First-principles data

When orthorhombic Y$_5$Si$_2$Te$_2$ in Cmce, no. 64 is calculated with r2SCAN+rVV10, the distance to the convex hull is 38 meV per atom, the E$_{coh}$ is 5.21 eV/atom, the electronic density of states at the Fermi level N(E$_F$) is 0.62 per eV per atom, the unenhanced Sommerfeld coefficient γ is 13.14 mJ/(mol K²), the ρ is 5.46 g/cm3 and the energy of formation including the spin-orbit interaction is -1.170 eV/atom.
We ran DFT-r2SCAN on Sc2TiGeO7 in Cm and found that its directionally averaged linear coefficient of thermal expansion (CTE) at 300 K is 2.389 ×10⁻⁶ K⁻¹, its thermodynamic Grüneisen parameter γ$_{th}$ at 300 K is 0.438, its C$_p$ at 300 K is 201.0 J/(mol K) and its absolute entropy at 298.15 K is 190.7 J/(mol K).
We ran DFT-r2SCAN on orthorhombic ScMn$_6$Sn$_4$Ge$_2$ in Amm2, no. 38 and found that its distance to the convex hull is 58 meV per atom, its E$_{coh}$ is 3.57 eV/atom, its electronic density of states at the Fermi level N(E$_F$) is 0.42 per eV per atom, its unenhanced Sommerfeld coefficient γ is 12.9 mJ/(mol K²), its ρ is 7.19 g/cm3 and its energy of formation including the spin-orbit interaction is -0.166 eV/atom.
When tetragonal SrLa$_5$Mg$_4$ in P4/mmm, no. 123 is calculated with DFT-r2SCAN, the distance to the convex hull is 34 meV per atom, the E$_{coh}$ is 2.90 eV/atom, the electronic density of states at the Fermi level N(E$_F$) is 0.80 per eV per atom, the unenhanced Sommerfeld coefficient γ is 18.8 mJ/(mol K²) and the ρ is 4.22 g/cm3.
We ran r2SCAN+rVV10 on monoclinic Hg$_3$Tl$_6$Se$_2$S in C2/m, no. 12 and found that its distance to the convex hull is 48 meV per atom, its E$_{coh}$ is 2.34 eV/atom, its electronic density of states at the Fermi level N(E$_F$) is 0.04 per eV per atom, its unenhanced Sommerfeld coefficient γ is 1.2 mJ/(mol K²), its ρ is 9.38 g/cm3 and its energy of formation including the spin-orbit interaction is -0.212 eV/atom.
We ran DFT-PBEsol on orthorhombic ordered Ta$_{0.5}$Nb$_{0.5}$C in Pmmn, no. 59 and found that its lowest optical phonon frequency at Γ (imaginary shown as negative) is 116.8 cm⁻¹, its directionally averaged linear coefficient of thermal expansion (CTE) at 300 K is 5.311 ×10⁻⁶ K⁻¹, its thermodynamic Grüneisen parameter γ$_{th}$ at 300 K is 1.903, its C$_p$ at 300 K is 37.22 J/(mol K) and its absolute entropy at 298.15 K is 37.74 J/(mol K).
When cubic Y$_2$Ni$_2$O$_7$ in Fd$\bar{3}$m, no. 227 is calculated with r2SCAN+U, the C$_V$,m at 50 K is 20 J/(mol K), the C$_V$,m at 100 K is 65 J/(mol K), the C$_V$,m at 200 K is 152 J/(mol K), the C$_V$,m at 298 K is 201 J/(mol K), the C$_V$,m at 600 K is 252 J/(mol K) and the C$_V$,m at 1000 K is 266 J/(mol K).
When tetragonal Nb$_3$C$_2$ in P4/mbm, no. 127 (same cell size and shape as Nb$_3$B$_2$) is calculated with PBEsol+DMFT, the γ is 5.550 mJ/(mol K²).